Computed values

BaGaPO in #156, at 300 K by r2SCAN meta-GGA -> lattice thermal conductivity (a) 5.6 W/(m K), lattice thermal conductivity (b) 5.6 W/(m K), lattice thermal conductivity (c) 4.0 W/(m K)
gamma-sodium ferrite, at 300 K by r2SCAN+U -> lattice thermal conductivity 3.9 W/(m K), isotopically pure lattice thermal conductivity 3.9 W/(m K), lattice thermal conductivity in 100 nm grains 2.8 W/(m K), lattice thermal diffusivity 1.6 mm²/s, isochoric heat capacity 2.38 MJ/(m³ K), heat capacity weighted anharmonic linewidth percent of frequency 3.5